crystal; symmetry; system; theory; remark; result
wurtzite GaN; P63mc; Li on Ga's site next to interstitial F; hybrid DFT (HSE06); "Li_Ga–F_i(+1) can rearrange into a lower defect; Li_Ga–F_i can rearrange into a lower defect; another spin is within 0.1 eV"; net magnetic moment of the defect with charge +1 0 Bohr magnetons
monoclinic HfO2; P21/c; Ba on Hf's site; hybrid DFT (HSE06); the host may rearrange around Ba_Hf(0); net magnetic moment of the defect with charge 0 0 Bohr magnetons
4H-SiC; -; (F_C + P_C) complex; hybrid DFT (HSE06); -; "net magnetic moment of the defect with charge +2 0 Bohr magnetons; net magnetic moment of the defect with charge +1 1 Bohr magnetons; net magnetic moment of the defect with charge 0 0 Bohr magnetons"
AlN; -; (Ge_Al + Ti_Al) complex; hybrid DFT (HSE06); -; "net magnetic moment of the defect with charge +2 0 Bohr magnetons; net magnetic moment of the defect with charge +1 1 Bohr magnetons; net magnetic moment of the defect with charge -1 1 Bohr magnetons; net magnetic moment of the defect with charge -2 0 Bohr magnetons"
beta-Si₃N₄; -; (Ge_Si + Mg_Si) complex; hybrid DFT (HSE06); -; "net magnetic moment of the defect with charge 0 0 Bohr magnetons; net magnetic moment of the defect with charge -1 1 Bohr magnetons"
alpha-quartz SiO₂; P3₂21, no. 154; (C_Si + N_O) complex; hybrid DFT (HSE06); the host may rearrange around C_Si–N_O(+1); net magnetic moment of the defect with charge +1 0 Bohr magnetons
zinc-blende InP; F-43m; Se on P's site next to a vacancy of In; hybrid DFT (HSE06); "Se_P–v_In can rearrange into a lower defect; another spin is within 0.1 eV"; net magnetic moment of the defect with charge 0 0 Bohr magnetons
GaAs; -; (Te_As + Zn_Ga) complex; hybrid DFT (HSE06); -; net magnetic moment of the defect with charge 0 0 Bohr magnetons
cubic CaF₂; -; (Fᵢ + Fᵢ) complex; hybrid DFT (HSE06); -; "net magnetic moment of the defect with charge 0 2 Bohr magnetons; net magnetic moment of the defect with charge -1 1 Bohr magnetons; net magnetic moment of the defect with charge -2 0 Bohr magnetons"
monoclinic ZrO₂; P2₁/c, no. 14; (Y_Zr + Fᵢ) complex; hybrid DFT (HSE06); Y_Zr–F_i can rearrange into a lower defect; net magnetic moment of the defect with charge -2 0 Bohr magnetons
Ge; -; (Sb_Ge + Fᵢ) complex; hybrid DFT (HSE06); -; net magnetic moment of the defect with charge 0 0 Bohr magnetons
CuAu-I ordered InGaAs2; P-4m2; Be on Ga's site next to Si on Ga's site, an ordered alloy; hybrid DFT (HSE06); Be_Ga–Si_Ga(0) can rearrange into a lower defect; net magnetic moment of the defect with charge 0 0 Bohr magnetons
HfSiO4; I41/amd; La on Hf's site; hybrid DFT (HSE06); -; "net magnetic moment of the defect with charge +1 2 Bohr magnetons; net magnetic moment of the defect with charge 0 1 Bohr magnetons; net magnetic moment of the defect with charge -1 0 Bohr magnetons"
HfZrO₄; Pc, no. 7; (Ga_Hf + Ta_Hf) complex, atomically ordered alloy; hybrid DFT (HSE06); "some electrons of Ga_Hf–Ta_Hf(-5) may be the host's own; Ga_Hf–Ta_Hf(-5) may not be converged; the host may rearrange around Ga_Hf–Ta_Hf(-5)"; net magnetic moment of the defect with charge -5 1 Bohr magnetons
beta-Ga₂O₃; C2/m, no. 12; (C_O + S_O) complex; hybrid DFT (HSE06); -; "net magnetic moment of the defect with charge +2 0 Bohr magnetons; net magnetic moment of the defect with charge 0 0 Bohr magnetons"